{"compound": "cubic Sr₁₂MgAg₆", "space_group": "Im3̄", "method": "r²SCAN", "site moments (Mg) [μB]": -0.14}
{"compound": "triclinic Rb₅Np₂F₁₂", "space_group": "P1̄", "method": "r2SCAN+U", "site moments (Np) [μB]": 3.01}